Task: estimate the r²SCAN result for a neutral V_C center in Si(CN2)2 (Pn-3m) (C-rich conditions).
Answer: E_f 3.2 eV

Q: What does SevenNet-l3i5+D3(BJ) (machine-learned potential) give for a neutral V_O center (4-fold site) in Na2Li2HfO4 (C2/m) (pure-element reservoirs, 27-atom supercell)?
A: The E_f is 6.8 eV.